DFT results

Calculations on ordered Sr0.5Ca0.5F (space group R-3m, No. 166) with r²SCAN yield a convex hull distance ΔE_hull of 81 meV per atom, an atomisation energy per atom of 4.51 eV atom⁻¹, a total density of states (TDOS) at E_F of 0.18 per eV per atom, a bare Sommerfeld coefficient of 0.86 mJ/(mol K²) and a theoretical density of 2.99 g/cm^3.

With PBEsol+DMFT, we obtain for TaNbGa (space group I4mm, No. 107) an electronic specific-heat coefficient γ of 6.678 mJ/(mol K²).

Calculations on MnAmO3 (space group Pnma, No. 62) with r²SCAN+U yield a convex hull distance ΔE_hull of 14 meV per atom, a total density of states (TDOS) at E_F of 0.07 per eV per atom, a bare Sommerfeld coefficient of 0.80 mJ/(mol K²), a theoretical density of 9.61 g/cm^3 and a formation energy per atom including spin-orbit coupling of -2.746 eV atom⁻¹.

With r²SCAN, we obtain for PtRuAl2 (space group Fm-3m, No. 225) a lowest q = 0 optical phonon frequency ν_opt (minus sign if imaginary) of 183.1 cm^-1, a directionally averaged linear coefficient of thermal expansion (CTE) at 300 K of 8.381 ppm/°C, a Grüneisen constant γ at 300 K of 2.041, a Cp (300 K) of 91.08 J/(mol K) and an entropy at 298.15 K of 105.80 J/(mol K).

Calculations on Ta2TiW3 (space group Cmmm, No. 65) with PBEsol+DMFT yield an electronic specific-heat coefficient γ of 16.596 mJ/(mol K²).

Calculations on TiNbMoRh (space group P4mm, No. 99) with r²SCAN yield a convex hull distance ΔE_hull of 53 meV per atom, an atomisation energy per atom of 5.98 eV atom⁻¹, a total density of states (TDOS) at E_F of 0.39 per eV per atom, a bare Sommerfeld coefficient of 3.68 mJ/(mol K²) and a theoretical density of 8.94 g/cm^3.

With r²SCAN+U, we obtain for Ta3W(PO4)6 (space group R3, No. 146) an entropy of lattice vibrations at 50 K of 48 J/(mol K), an entropy of lattice vibrations at 100 K of 153 J/(mol K), an entropy of lattice vibrations at 200 K of 374 J/(mol K), an entropy of lattice vibrations at 298 K of 568 J/(mol K), an entropy of lattice vibrations at 600 K of 1017 J/(mol K) and an entropy of lattice vibrations at 1000 K of 1408 J/(mol K).

Calculations on a (0001)-oriented SnNi2Se3 surface (space group P-3m1, No. 164) (5.1 Å thin film) with PBEsol+DMFT yield an electronic specific-heat coefficient γ of 8.676 mJ/(mol K²).

With r²SCAN, we obtain for NbCo4Ag (space group F-43m, No. 216) a convex hull distance ΔE_hull of 114 meV per atom, an atomisation energy per atom of 4.63 eV atom⁻¹, a total density of states (TDOS) at E_F of 1.00 per eV per atom, a bare Sommerfeld coefficient of 14.22 mJ/(mol K²) and a theoretical density of 9.40 g/cm^3.

With r²SCAN, we obtain for MgCu5In7 (space group Imm2) a convex hull distance ΔE_hull of 102 meV per atom, an atomisation energy per atom of 2.91 eV atom⁻¹, a total density of states (TDOS) at E_F of 0.28 per eV per atom, a bare Sommerfeld coefficient of 8.6 mJ/(mol K²) and a theoretical density of 7.81 g/cm^3.

Calculations on palladium (Pd) (space group I4/mmm, No. 139) with r²SCAN yield a convex hull distance ΔE_hull of 50 meV per atom, an atomisation energy per atom of 4.05 eV atom⁻¹, a total density of states (TDOS) at E_F of 1.43 per eV per atom, a bare Sommerfeld coefficient of 3.37 mJ/(mol K²) and a theoretical density of 11.75 g/cm^3. Experimentally, Pd (Fm-3m) has a cohesive energy of 376.6 kJ/mol and a density of 11.995 g/cm³ (293 K, X-ray). Experimentally, Pd (phase not stated) has a Sommerfeld coefficient of 9.41 mJ/(mol K²) (1.2 to 4.2 K, low-temperature specific heat).

With r²SCAN+rVV10, we obtain for RaCrAsO (space group P4/nmm) a convex hull distance ΔE_hull of 393 meV per atom, an atomisation energy per atom of 4.09 eV atom⁻¹, a total density of states (TDOS) at E_F of 0.60 per eV per atom, a bare Sommerfeld coefficient of 5.64 mJ/(mol K²), a theoretical density of 6.31 g/cm^3 and a formation energy per atom including spin-orbit coupling of -1.260 eV atom⁻¹.

Calculations on SrPtAl9 (space group P63/mmc, No. 194) with r²SCAN yield a convex hull distance ΔE_hull of 18 meV per atom, an atomisation energy per atom of 3.99 eV atom⁻¹, a total density of states (TDOS) at E_F of 0.26 per eV per atom, a bare Sommerfeld coefficient of 6.7 mJ/(mol K²), a theoretical density of 4.23 g/cm^3 and a formation energy per atom including spin-orbit coupling of -0.373 eV atom⁻¹.

With PBEsol+DMFT at 600 K with a fixed double counting, we obtain for ZrNiSb (space group Pnma, No. 62) a relative DMFT spectral weight of the magnetic ions at the poorer gap edge (taken as 0 for no gap or a gap set by a wide band) of 0.00 % and an electronic heat capacity coefficient by DMFT of 3.99 mJ/(mol K²).

Calculations on ZrNiRhIr (space group Pmmm, No. 47) with r²SCAN yield a convex hull distance ΔE_hull of 16 meV per atom, an atomisation energy per atom of 6.38 eV atom⁻¹, a total density of states (TDOS) at E_F of 0.80 per eV per atom, a bare Sommerfeld coefficient of 7.56 mJ/(mol K²), a theoretical density of 12.65 g/cm^3 and a formation energy per atom including spin-orbit coupling of -0.648 eV atom⁻¹.

With r²SCAN, we obtain for ErMn2Ge2 (space group I4/mmm, No. 139) a convex hull distance ΔE_hull of 0.0 meV per atom, a total density of states (TDOS) at E_F of 0.51 per eV per atom, a bare Sommerfeld coefficient of 6.00 mJ/(mol K²), a theoretical density of 7.91 g/cm^3 and a total magnetic moment without the 4f contribution of 0.00 μB per formula unit.

With r²SCAN, harmonic, we obtain for Si3P4 (space group I-42m, No. 121) a ratio of upper to lower edge energy of the lowest-energy phonon gap with the r2SCAN meta-GGA (taken as 1 if gapless) of 1.05, a r2SCAN zero-point vibrational energy of 59.0 meV per atom and a S_vib(298 K, r2SCAN) of 140.7 J/(mol K).

With r²SCAN, we obtain for Ir4Si5 (space group P21/m) a convex hull distance ΔE_hull of 0.0 meV per atom, an atomisation energy per atom of 6.48 eV atom⁻¹, a total density of states (TDOS) at E_F of 0.14 per eV per atom, a bare Sommerfeld coefficient of 2.88 mJ/(mol K²), a theoretical density of 11.58 g/cm^3 and a formation energy per atom including spin-orbit coupling of -0.695 eV atom⁻¹.

With r²SCAN, we obtain for BaPd(SO4)2 (space group C2/m, No. 12) a constant-volume heat capacity at 50 K of 56 J/(mol K), a constant-volume heat capacity at 100 K of 103 J/(mol K), a constant-volume heat capacity at 200 K of 161 J/(mol K), a constant-volume heat capacity at 298 K of 199 J/(mol K), a constant-volume heat capacity at 600 K of 258 J/(mol K) and a constant-volume heat capacity at 1000 K of 282 J/(mol K).

With r²SCAN, we obtain for CsGa3 (space group I-4m2, No. 119) a constant-volume heat capacity at 50 K of 47.2 J/(mol K), a constant-volume heat capacity at 100 K of 77.6 J/(mol K), a constant-volume heat capacity at 200 K of 92.8 J/(mol K), a constant-volume heat capacity at 298 K of 96.4 J/(mol K), a constant-volume heat capacity at 600 K of 98.8 J/(mol K) and a constant-volume heat capacity at 1000 K of 99.6 J/(mol K).

With PBEsol+DMFT, we obtain for SrIrNi (space group Imma, No. 74) an electronic specific-heat coefficient γ of 7.530 mJ/(mol K²).

Calculations on Na6ZnO4 (space group P63mc) with r²SCAN, quasi-harmonic to first order, at constant pressure, with the electrons' part, if any yield a C_P (r²SCAN, T = 300 K) of 246 J/(mol K).

With r²SCAN, we obtain for Sc6Ga5Al (space group Immm, No. 71) a convex hull distance ΔE_hull of 58 meV per atom, an atomisation energy per atom of 4.10 eV atom⁻¹, a total density of states (TDOS) at E_F of 0.40 per eV per atom, a bare Sommerfeld coefficient of 11.3 mJ/(mol K²) and a theoretical density of 4.77 g/cm^3.

Calculations on Ta4MoMn (space group P4/mmm, No. 123) with r²SCAN yield a convex hull distance ΔE_hull of 23 meV per atom, an atomisation energy per atom of 6.88 eV atom⁻¹, a total density of states (TDOS) at E_F of 0.56 per eV per atom, a bare Sommerfeld coefficient of 7.98 mJ/(mol K²), a theoretical density of 14.85 g/cm^3 and a formation energy per atom including spin-orbit coupling of -0.114 eV atom⁻¹.

Calculations on HfTiW (space group Imma) with r²SCAN yield a convex hull distance ΔE_hull of 115 meV per atom, an atomisation energy per atom of 6.31 eV atom⁻¹, a total density of states (TDOS) at E_F of 1.57 per eV per atom, a bare Sommerfeld coefficient of 11.10 mJ/(mol K²), a theoretical density of 12.44 g/cm^3 and a formation energy per atom including spin-orbit coupling of 0.024 eV atom⁻¹.

With r²SCAN+U, we obtain for Mg2FeAsO6 (space group R3, No. 146) a constant-volume heat capacity at 50 K of 10 J/(mol K), a constant-volume heat capacity at 100 K of 50 J/(mol K), a constant-volume heat capacity at 200 K of 132 J/(mol K), a constant-volume heat capacity at 298 K of 180 J/(mol K), a constant-volume heat capacity at 600 K of 228 J/(mol K) and a constant-volume heat capacity at 1000 K of 241 J/(mol K).

With PBEsol+DMFT, we obtain for NbNi3 (space group Fmmm, No. 69) an electronic specific-heat coefficient γ of 4.588 mJ/(mol K²).

With r²SCAN, we obtain for Pd3Sn2S2 (space group I213) a convex hull distance ΔE_hull of 86 meV per atom, an atomisation energy per atom of 3.97 eV atom⁻¹, a total density of states (TDOS) at E_F of 0.35 per eV per atom, a bare Sommerfeld coefficient of 5.74 mJ/(mol K²), a theoretical density of 7.41 g/cm^3 and a formation energy per atom including spin-orbit coupling of -0.433 eV atom⁻¹.

Calculations on ZrRhGa (space group P-62m, No. 189) with PBEsol+DMFT yield an electronic specific-heat coefficient γ of 5.055 mJ/(mol K²).

With r²SCAN, we obtain for Ca3Mg7Zn4 (space group C2/m, No. 12) a convex hull distance ΔE_hull of 21 meV per atom, an atomisation energy per atom of 1.87 eV atom⁻¹, a total density of states (TDOS) at E_F of 0.58 per eV per atom, a bare Sommerfeld coefficient of 19.2 mJ/(mol K²) and a theoretical density of 2.81 g/cm^3.

Calculations on Y3AuC (space group Pnma) with r²SCAN yield a convex hull distance ΔE_hull of 0.0 meV per atom, an atomisation energy per atom of 5.32 eV atom⁻¹, a total density of states (TDOS) at E_F of 0.80 per eV per atom, a bare Sommerfeld coefficient of 9.40 mJ/(mol K²), a theoretical density of 6.99 g/cm^3 and a formation energy per atom including spin-orbit coupling of -0.661 eV atom⁻¹.

With r²SCAN+U+rVV10, we obtain for KPbCo2Br8 (space group R-3, No. 148) a convex hull distance ΔE_hull of 110 meV per atom, a total density of states (TDOS) at E_F of 0.61 per eV per atom, a bare Sommerfeld coefficient of 17.4 mJ/(mol K²), a theoretical density of 4.44 g/cm^3 and a formation energy per atom including spin-orbit coupling of -0.816 eV atom⁻¹.